DFT results

PBEsol+DMFT gives Zn2Ni12CuAg (Cmmm) a Sommerfeld constant of 192.5 mJ/(mol K²).

PBEsol+DMFT predicts that RuGe (Pm-3m) has a Sommerfeld constant of 0.878 mJ/(mol K²).

PBEsol+DMFT gives IrCo3 (Imm2) (+1.6% biaxial strain parallel to (001), zero out-of-plane strain) a Sommerfeld constant of 49.32 mJ/(mol K²).

PBEsol+DMFT gives Rh2AgZn3 (Cmmm) a Sommerfeld constant of 2.154 mJ/(mol K²).

PBEsol+DMFT predicts that TaTiVZrS8 (P2/m) has a Sommerfeld constant of 60.59 mJ/(mol K²).

PBEsol+DMFT gives NbV2P (Cmcm) a Sommerfeld constant of 6.504 mJ/(mol K²).

PBEsol+DMFT predicts that ZrRhNiCu (Pmmm) (+4.5% uniaxial strain along [001], other dimensions held) has a Sommerfeld constant of 1.768 mJ/(mol K²).

PBEsol+DMFT gives Ti3Co3NiPtAl2 (Cm) (uniaxial strain ε = -2.4% along [010]) a Sommerfeld constant of 38.49 mJ/(mol K²).

PBEsol+DMFT gives Co7Al (Fm-3m) a Sommerfeld constant of 91.68 mJ/(mol K²).

PBEsol+DMFT gives VPtS2Se2 (Pm) a Sommerfeld constant of 32.064 mJ/(mol K²).

PBEsol+DMFT gives Fe2S3N (Pm) a Sommerfeld constant of 42.078 mJ/(mol K²).

PBEsol+DMFT predicts that MnCoB2 (Pmc2_1) (at p = 4 GPa) has a Sommerfeld constant of 16.124 mJ/(mol K²).

PBEsol+DMFT predicts that TaMoCo10 (R-3) has a Sommerfeld constant of 93.19 mJ/(mol K²).

PBEsol+DMFT gives Hf2TiAl (Fm-3m) a Sommerfeld constant of 34.520 mJ/(mol K²).

PBEsol+DMFT gives MgNi (P4/mmm) a Sommerfeld constant of 3.116 mJ/(mol K²).

PBEsol+DMFT predicts that CaMg2Ru (Cmcm) has a Sommerfeld constant of 5.464 mJ/(mol K²).